Simulation summary

At the r²SCAN level, Mg8Ag2Al (Imm2) shows a ρλ product along the least favorable axis of 18.5 ×10⁻¹⁶ Ω m². According to r²SCAN, Sr2Mg5Au3 (Cmc21, orthorhombic) has a ρλ product along the least favorable axis of 34.7 ×10⁻¹⁶ Ω m². At the r²SCAN level, La2MnIr4Ga3 (P-4m2, tetragonal) shows a ρλ product along the least favorable axis of 33.9 ×10⁻¹⁶ Ω m². At the r²SCAN level, V4MnRu (P4/mmm, tetragonal) shows a ρλ product along the least favorable axis of 42.9 ×10⁻¹⁶ Ω m². At the r²SCAN level, Mg3ZrCo8 (P3m1) shows a ρλ product along the least favorable axis of 15.3 ×10⁻¹⁶ Ω m² and a spin polarization of the current of 39 %. At the r²SCAN+U level, Ba2CoIr3O12 (C2/m, monoclinic) shows a ρλ product along the least favorable axis of 56.0 ×10⁻¹⁶ Ω m² and a spin polarization of the current of -17 %. At the r²SCAN level, LaNb2Co9 (R-3m, rhombohedral) shows a ρλ product along the least favorable axis of 17.1 ×10⁻¹⁶ Ω m² and a spin polarization of the current of 27 %. According to r²SCAN, Ti4ZnAlC2 (P-6m2, hexagonal) has a ρλ product along the least favorable axis of 48.3 ×10⁻¹⁶ Ω m². At the r²SCAN level, Hf2Co2Ir2ZnAl (P-4m2, tetragonal) shows a ρλ product along the least favorable axis of 20.4 ×10⁻¹⁶ Ω m². According to r²SCAN, TiGaAl2 (P4/mmm) has a ρλ product along the least favorable axis of 9.82 ×10⁻¹⁶ Ω m². According to r²SCAN, SrMgIn (Pnma) has a ρλ product along the least favorable axis of 31.2 ×10⁻¹⁶ Ω m². According to r²SCAN, Ba2Mg3Ga2 (C2/m) has a ρλ product along the least favorable axis of 41.3 ×10⁻¹⁶ Ω m² and a spin polarization of the current of 8 %.